FePt2 in I4/mmm; GGA-PBEsol; current weighted mean free path at 300 K: 29 nm; currents spin polarisation towards the majority: 67 %
Fe3Al in Immm; GGA-PBEsol; current weighted mean free path at 300 K: 6.1 nm; currents spin polarisation towards the majority: 67 %
orthorhombic intermetallic EuCuSn2 in Cmcm, #63; GGA-PBEsol; current weighted mean free path at 300 K: 6.2 nm; size of the currents spin polarisation: 0.0 %
hexagonal gadolinium rhodium boride GdRh3B2 in P6/mmm, #191; GGA-PBEsol; current weighted mean free path at 300 K: 4.4 nm; currents spin polarisation towards the majority: -6 %